Simulation summary

compound	space group	method	result
calcium trisulfide	Aea2	DFT (PBEsol)	unit-cell volume 340.1 Å³; number of atoms in the cell 16; volume per atom 21.26 Å³
KGeTaO5	P21/c	DFT (r2SCAN)	volume of the conventional unit cell (64 atoms) 985.6 Å³; volume per atom 15.40 Å³
PdNi5	P2/m	DFT (PBEsol)	cell volume V 67.09 Å³; number of formula units Z 1
Mg2AlGa3O8	R-3m	PET-MAD-S 1.6 (machine-learned potential)	volume of the unit cell (hexagonal axes) 426.0 Å³; number of formula units Z 3
Ge<sub>2</sub>Si	Imm2	DFT (r2SCAN)	unit-cell volume (12 atoms) 261.6 Å³; volume per atom 21.80 Å³
TiZr<sub>3</sub>S<sub>8</sub>	Pmm2	DFT (PBEsol)	cell volume 276.2 Å³; number of formula units Z 1
Ni<sub>7</sub>UO<sub>16</sub>B<sub>4</sub>	Pnnm	r2SCAN+U	unit cell volume 534.2 Å³; number of formula units Z 2
TiAlCN	P3m1	optB86b-vdW	unit-cell volume (Z = 1) 44.29 Å³
Al<sub>2</sub>IrMo<sub>3</sub>Ta<sub>2</sub>	P4mm	MACE-MPA-0 (machine-learned potential)	conventional cell volume (Z = 1) 125.0 Å³; volume per atom 15.63 Å³
Mo<sub>7</sub>Zr<sub>4</sub>TeO<sub>32</sub>	P1	r2SCANh	unit cell volume (Z = 1) 569.8 Å³
MoLuO<sub>4</sub>	P2/c	r2SCAN+rVV10	cell volume V (Z = 2) 138.6 Å³; volume per atom 11.55 Å³
δ-vanadium(III) nitride	-	MS2	conventional cell volume (8 atoms) 69.62 Å³; volume per atom 8.702 Å³